With r2SCAN with HSE06 band edges, we obtain for As on Si's site in chalcopyrite ZnSiAs2 (I-42d) (in the growth that favours it most) a formation energy with Fermi level in mid gap of 0.96 eV.
Calculations on Pd4Ga (Cmmm) (fixed Pd4Si cell) with DFT-PBEsol yield a lowest optical phonon at the zone centre (negative if imaginary) of 121.0 cm⁻¹.